Computed values

## ZnGe4O9 [C2, #5]
r2SCAN+rVV10 results
energy of formation: -1.7 eV per atom

## Y2Cu3Zn [R-3m, #166], with the lattice vectors of Y2Ir3Zn
N12 results
density of states within about 0.2 eV of the Fermi level: 0.640 states/eV per atom

## K4AuCuAs2 [C2/m, #12], Cs_{K} center, 1 out of 16
HSE06 results
calculated widest gap near the Fermi level: 1.689 eV
calculated gap between filled and empty levels: 1.689 eV

## LaSc2Zr [P4/mmm, #123]
r2SCAN results
quadrupole coupling size (Sc): 2.36 MHz
highest NQR line (Sc): 0.505 MHz
field gradient Vzz (Zr): 4.88 ×10²¹ V/m²
field gradient's asymmetry (Zr): 0.00
quadrupole coupling size (Zr): 20.8 MHz
highest NQR line (Zr): 6.23 MHz

## Sr4Hf3ZrO12 [P-1, #2], electrons as charge carriers
HSE06 + spin-orbit coupling results
highest power factor over relaxation time (300 K): 9.8 ×10¹⁰ W/(m K² s)
highest power factor over relaxation time (600 K): 33 ×10¹⁰ W/(m K² s)
highest power factor over relaxation time (900 K): 60 ×10¹⁰ W/(m K² s)

## La6Ga2C [P21/c, #14]
r2SCAN results
plasma frequency: 1.58 eV
rms Fermi velocity: 1.89 ×10⁵ m/s
resistivity times mean free path: 40.4 ×10⁻¹⁶ Ω m²
lowest plasma frequency: 1.37 eV
highest plasma frequency: 1.84 eV
resistivity times mean free path along best axis: 31.6 ×10⁻¹⁶ Ω m²

## Cs3Sc3NpS8 [R-3m, #166]
r2SCAN+rVV10 results
quadrupole coupling size (Sc): 2.87 MHz
highest NQR line (Sc): 0.556 MHz

## 1L-ZrS2/VSe2 interface
r2SCAN+rVV10 results
unrelaxed work of separation: 0.264 J/m²
spacing: 3.33 Å
work function of the contact: 5.22 eV
change of vacuum level on adding the sheet: 0.180 eV

## Y5Si2B8 [P4/mbm]
r2SCAN results
plasma frequency: 2.70 eV
rms Fermi velocity: 3.64 ×10⁵ m/s
resistivity times mean free path: 27.0 ×10⁻¹⁶ Ω m²
lowest plasma frequency: 2.37 eV
highest plasma frequency: 2.85 eV
resistivity times mean free path along best axis: 25.0 ×10⁻¹⁶ Ω m²

## CrNiRh2 [Pmmm, #47]
r2SCAN results
electrons per atom (filled shells, Cr 3d): 4.9
band centre from the Fermi level (filled shells, Cr 3d): -2.22 eV
electrons per atom (filled shells, Ni 3d): 8.8
band centre from the Fermi level (filled shells, Ni 3d): -1.92 eV
electrons per atom (filled shells, Rh 4d): 8.3
band centre from the Fermi level (filled shells, Rh 4d): -2.92 eV

## TiPdB [Cmcm, #63]
r2SCAN results
calculated band gap: 0.0 eV

## Sc3Rh2Cu [P4/mmm, #123]
r2SCAN results
bulk modulus: 127 GPa

## ScHf5Zr3 [P63/mcm, #193]
r2SCAN results
absorption of a small sphere in water (400 to 700 nm): 11 μm²/μm³
absorption of a small sphere in water (700 to 1350 nm): 5.1 μm²/μm³

## NaV3(PO4)3 [Ima2, #46]
r2SCAN+U results
bulk modulus: 103 GPa

## 4H-SiC, F_{i} diffusion, 1- charge state
r2SCAN results
remark: this method missed its lab check
migration barrier (within the (0 0 1) plane): 2.44 eV

## Ac4SeS5 [Immm]
r2SCAN+rVV10 shifted to the HSE06 gap results
refractive index at 589 nm (along a): 2.42
refractive index at 589 nm (along b): 2.43
refractive index at 589 nm (along c): 2.38

## Y3O3S [R-3, #148]
r2SCAN results
field gradient Vzz (S): 0.84 ×10²¹ V/m²
field gradient's asymmetry (S): 0.00
quadrupole coupling size (S): 1.40 MHz
highest NQR line (S): 0.701 MHz

## K2Pd(SeO4)2 [P-1, #2]
r2SCAN results
energy above hull: 0.0 meV/atom
cohesive energy: 3.71 eV/atom
density: 3.26 g/cm³

## rock-salt AlP [Fm-3m], (311) surface
r2SCAN results
work function: 5.1 eV

## Mg4ZnSe5 [R3m], holes
r2SCAN + spin-orbit coupling results
highest power factor over relaxation time (with a coefficient of at least 100 microvolt per K, 300 K): 2.4 ×10¹⁰ W/(m K² s)
highest power factor over relaxation time (with a coefficient of at least 100 microvolt per K, 600 K): 8.4 ×10¹⁰ W/(m K² s)

## La4CuGe3 [Pmm2, #25]
r2SCAN results
calculated band gap: 0.0 eV

## Hf3GeSi5 [Cmcm, #63], (133) surface
r2SCAN results
work function: 4.4 eV

## RuO2 [P42/mnm], neutral O vacancy, 24-atom cell
PBEsol results
density of states within about 0.4 eV of the Fermi level: 0.718 states/eV per atom

## RuIr [P-6m2, #187]
r2SCAN results
energy of formation: 0.0 eV per atom